Simulation summary

| crystal | space group | system | method | remark | result |
|---|---|---|---|---|---|
| Cs8Au3Br4 | C2/m | - | r2SCAN+rVV10 shifted to the HSE06 gap | - | 589 nm absorption coefficient due to k-conserving transitions 1.7 per μm |
| HfLi2AgAuHg | Pm | 1 + 1 superlattice | DFT-HSE06 | - | V/N 18.1 A^3/atom |
| YScIrPd | F-43m | - | DFT-r2SCAN | - | DOS at the Fermi level (SOC included) 0.49 per eV per atom |
| Co2HfIn | P4/mmm | - | DFT-r2SCAN | - | DOS at the Fermi level (SOC included) 0.47 per eV per atom |
| Ca4BiSbS | Cmcm | - | r2SCAN shifted to the HSE06 gap + spin-orbit coupling | - | refractive index na at 589 nm 3.65; RI at 589 nm (along b) 3.57; refractive index at 589 nm for light polarized along c 3.66 |
| CrVO5 | Pnma | - | r2SCAN+U | - | CBM effective mass 3.90 m₀ |
| Mn2Pt6B | Fm-3m | - | DFT-r2SCAN | - | 3d-projected local density of states at the Fermi level per eV per manganese atom 0.11; 5d-projected local density of states at the Fermi level per eV per platinum atom 0.45; 2p-projected local density of states at the Fermi level per eV per boron atom 0.15 |
| Y6Al2N | Fm-3m | - | PBEsol with the coupling to phonons | - | γ 19.39 mJ/(mol K²) |
| interface of Zn0.5625Cd0.4375S0.25Te0.75 with Hg0.4375Cd0.5625S0.6875Te0.3125, coherently strained to (001)-oriented ZnTe | - | - | HSE06 + spin-orbit coupling | - | conduction band offset of Hg0.4375Cd0.5625S0.6875Te0.3125 with respect to Zn0.5625Cd0.4375S0.25Te0.75 -0.910 eV; valence band offset of Zn0.5625Cd0.4375S0.25Te0.75 with respect to Hg0.4375Cd0.5625S0.6875Te0.3125 0.161 eV; calculated Eg(Zn0.5625Cd0.4375S0.25Te0.75) 1.414 eV; calculated Eg(Hg0.4375Cd0.5625S0.6875Te0.3125) 0.664 eV |
| V4AuInC2 | P-6m2 | - | DFT-r2SCAN | - | ΔHf -0.44 eV per atom |
| RbBiO2 | C2/c | - | DFT-r2SCAN | - | number of electrons in occupied 4p states per Rb atom 6.0; VBM-referenced center of mass of the occupied Rb 4p partial DOS -9.87 eV; number of electrons in occupied 6s states per Bi atom 1.6; VBM-referenced center of mass of the occupied Bi 6s partial DOS -8.53 eV; number of electrons in occupied 6p states per Bi atom 1.6; VBM-referenced center of mass of the occupied Bi 6p partial DOS -2.96 eV |
| a-(SiO2)0.68(CaO)0.26(MgO)0.06 | - | - | r2SCAN+rVV10 | a learned potential made the glass; this method failed its lab check; its conductivities tend to be low | κAF(300 K) 0.863 W/(m·K); thermal diffusivity α at 300 K 0.455 mm²/s |